DFT results

a calculation of masses (PBEsol's bands fitted to HSE06's, without spin-orbit coupling) run on ZrSeS (P2_1/m) finished: assured density-of-states mass of the electrons in HSE06 = 1.17 mₑ